When La6N5F3 [No. 166] is calculated with r2SCAN, the formation energy is -2.28 eV/atom. When CoPtO4 [No. 43] is calculated with r2SCAN, the formation energy is -0.85 eV/atom. We ran LAK on LiSrSb [No. 194] and found that its formation energy is -0.99 eV/atom. We ran PET-OMat-S (machine-learned potential) on BInN2 [No. 122] and found that its formation energy is -0.28 eV/atom.